{"compound": "Ag2FeVS4", "space_group": "#38", "method": "GGA-PBEsol", "remark": "not the ground state", "cell volume (Z = 4) [Å³]": 635.0}
{"compound": "NbSiC2", "space_group": "#186", "method": "PET-OMAD-S (machine-learned potential)", "cell volume (8 atoms) [Å³]": 97.51}
{"compound": "SnSi7", "space_group": "R3m", "method": "BEEF-vdW", "cell volume (hexagonal axes) [Å³]": 531.0, "number of atoms in the cell": 24}
{"compound": "BaCdO2", "space_group": "Pnma", "method": "r2SCAN+rVV10", "cell volume [Å³]": 266.7, "number of formula units Z": 4}
{"compound": "ZrGe2", "space_group": "#180", "method": "GGA-PBEsol", "cell volume (9 atoms) [Å³]": 158.9}
{"compound": "Ag2ScRuO5", "space_group": "#107", "method": "r2SCAN meta-GGA", "cell volume [Å³]": 237.8, "number of atoms in the cell": 18}
{"compound": "CaTiN2", "space_group": "#59", "method": "DFT-LDA", "cell volume [Å³]": 102.0, "number of formula units Z": 2}
{"compound": "Mg5Y", "space_group": "#123", "method": "r2SCAN+SOC", "cell volume [Å³]": 144.8, "number of formula units Z": 1}